Computed values

## Li2BeSiTe4 (space group I-4)
r2SCAN+rVV10 results
Li c-axis RMS displacement at 298 K: 0.184 angstrom
square root of the mean-square displacement (MSD) of Li along an axis normal to c at 298 K: 0.154 angstrom
Be c-axis RMS displacement at 298 K: 0.125 angstrom
square root of the mean-square displacement (MSD) of Be along an axis normal to c at 298 K: 0.128 angstrom
Si c-axis RMS displacement at 298 K: 0.108 angstrom
square root of the mean-square displacement (MSD) of Si along an axis normal to c at 298 K: 0.111 angstrom